With r²SCAN+rVV10, we obtain for tetragonal EuHI (space group P4/nmm, tetragonal) an electron occupation of the 5d subshell per europium atom of 1.4, an electron occupation of the 4f subshell per europium atom of 7.0, a normalized first moment of the occupied Eu 4f projected density of states about the VBM of -0.14 eV, an electron occupation of the 1s subshell per hydrogen atom of 1.2, a normalized first moment of the occupied H 1s projected density of states about the VBM of -4.20 eV and an electron occupation of the 5p subshell per iodine atom of 5.2.
As measured, K3Ta3O12B2 (P-62m) has a band gap of 4.0 eV (powder, polymerisable complex gel synthesis). With HSE, we obtain for hexagonal K3Ta3O12B2 (space group P-62m, hexagonal) a calculated band-gap energy of 4.23 eV.
With r²SCAN, we obtain for monoclinic Ni4V2HfAs4 (space group Pm, monoclinic) an electric field gradient (EFG) Vzz at hafnium nuclei of -12.2 ×10²¹ V/m², an EFG asymmetry (Hf) of 0.75, a modulus of the hafnium nuclear quadrupole coupling e²Qq/h of 995 MHz and a highest ν_NQR(Hf) of 200 MHz.
With HSE06+SOC, we obtain for holes in the valence band of rhombohedral TiMgN2 (space group R-3m, rhombohedral) a thermopower at 900 K for a doping level of 1e+18 cm⁻³ of 659 μV K⁻¹, a thermopower at 900 K for a doping level of 1e+19 cm⁻³ of 466 μV K⁻¹, a thermopower at 900 K for a doping level of 1e+20 cm⁻³ of 275 μV K⁻¹ and a thermopower at 900 K for a doping level of 1e+21 cm⁻³ of 132 μV K⁻¹.
With r²SCAN+rVV10, we obtain for Ba6P2NF3 (space group C2/m) a G of 14.1 GPa, a Young's modulus of 35.7 GPa, a Poisson's ratio ν of 0.26, a crystal density of 4.77 g/cm3, a B of 18.1 GPa and an A^U of 2.3.
With r²SCAN, we obtain for trigonal ZrHfSbP (space group P-3m1, trigonal) a modulus of the zirconium nuclear quadrupole coupling e²Qq/h of 6.69 MHz, a highest ν_NQR(Zr) of 2.01 MHz, an electric field gradient (EFG) Vzz at antimony nuclei of -4.16 ×10²¹ V/m², an EFG asymmetry (Sb) of 0.00, a modulus of the antimony nuclear quadrupole coupling e²Qq/h of 54.6 MHz and a highest ν_NQR(Sb) of 16.4 MHz.
Calculations on marinite Li2CoS2O8 (at 600 K) with r²SCAN+U yield a median free path of the heat carriers of 6.1 nm, a median phonon group velocity (heat-carrying modes) of 2.9 km/s and a median phonon scattering time for heat-carrying modes of 1.8 ps.
Calculations on triclinic PtPO5H (space group P-1, triclinic) with r²SCAN yield an electron effective mass of 2.10 m_0.
Calculations on hexagonal SnSc4SiC2 (space group P-6m2, hexagonal) with r²SCAN yield a visible light transmittance of a 10 nm film of 31 %, a hyperbolic window width of 0.35 eV and an avg. Im ε_inter for λ from 800 to 2500 nm of 11.
Calculations on tetragonal Zn4Rh3MgSr2 (space group P-4m2, tetragonal) with r²SCAN yield an E_form of -0.35 eV/atom.
With r²SCAN, we obtain for monoclinic RhCa2Rb3O6 (space group C2/m, monoclinic) an energy above hull (E_hull) of 35 meV atom⁻¹, a cohesive energy of 4.27 eV/atom and a crystal density of 4.73 g/cm3.
With r²SCAN+rVV10 shifted to the HSE06 gap, we obtain for orthorhombic ordered Mg0.25Cd0.75Te (space group Amm2, orthorhombic) a refractive index for 589 nm light polarised parallel to the a-axis of 2.91, a n (E ∥ b, λ = 589 nm) of 2.90 and a refractive index along the c axis at 589 nm of 2.91.